We ran strained cells' stresses (r²SCAN+rVV10) on In$_2$Te$_3$S$_2$ [C2/m, no. 12] (temperature: 300, bands: hse06, carriers: electrons, doping: 19) and found that its AMSET input longitudinal modulus is 34 GPa.

We ran r²SCAN+rVV10 on the (0001) facet of Ge$_2$Se$_3$ [P$\bar{3}$1m, no. 162] and found that its surface energy σ is 0.12 J m-2.

We ran DFT (r2SCAN) on V$_2$MoAu [P4/mmm, no. 123] and found that its K$_0$ is 186 GPa.

We ran DFT (r2SCAN) on the 193Ir Mössbauer resonance in Y$_2$Ir$_3$Pd$_2$B$_4$ [Fmmm, no. 69] and found that its average isomer shift relative to Ir metal is 0.80 mm/s.

We ran DFT (r2SCAN) on monoclinic ZrO2 [P21/c] and found that its shear modulus G is 92 GPa and its Young's modulus E is 236 GPa. Experiment gives ZrO2 (P21/c) a shear modulus of 96 GPa (monoclinic, polycrystal, 298 K) and a Young's modulus of 250 GPa (monoclinic).

We ran DFT (r2SCAN) on the (100) facet of Ca$_2$BN$_2$F [Pnma, no. 62] (Ca termination above F, from the bulk band edges) and found that its surface ionization potential (IP) is 3.19 eV.

When LaZrC [Pmmn, no. 59] is calculated with PET-OMat-S (machine-learned potential) (remark: without LO-TO splitting), the maximum zone-center phonon frequency (no LO-TO splitting) is 460 1/cm.

We ran r²SCAN+rVV10 on La$_6$GeAs$_3$S$_2$ [C2/m, no. 12] and found that its elastic constant C$_{11}$ is 163 GPa, its elastic constant C$_{12}$ is 27.4 GPa, its elastic constant C$_{13}$ is 30.3 GPa, its elastic constant C$_{22}$ is 125 GPa, its elastic constant C$_{23}$ is 64.5 GPa and its elastic constant C$_{33}$ is 120 GPa.

We ran G₀W₀@r²SCAN on beta′-NbRu (start: r²SCAN) and found that its inelastic lifetime τ of 2 eV electrons in the G0W0 approximation is 3.3 fs, its G0W0 electron inelastic mean free path at 2 eV is 2.1 nm, its G0W0 hole lifetime at 2 eV is 10.7 fs, its inelastic mean free path (IMFP) of 2 eV holes from G₀W₀ is 5.7 nm and its G0W0 electron inelastic mean free path at 5 eV is 1.1 nm.

We ran hybrid DFT (HSE06) on a Be-for-Al substitution neighboring a Hf-for-Al substitution ($\mathrm{Be_{Al}}$–$\mathrm{Hf_{Al}}$) in wurtzite aluminium nitride and found that its total magnetic moment in charge state +1 is 1 μB, its total magnetic moment in charge state 0 is 0 μB and its total magnetic moment in charge state -1 is 1 μB.

When Fe$_3$Co$_3$Ge$_2$ [Pmmm, no. 47] is calculated with DFT (r2SCAN), the average formation energy E$_f$ for a vacancy set is 0.65 eV.

We ran DFT (LDA) on Ru$_7$Ir$_3$ [P$\bar{6}$m2, no. 187] and found that its DOS within ~0.2 eV of E$_F$ is 0.795 states/eV per atom.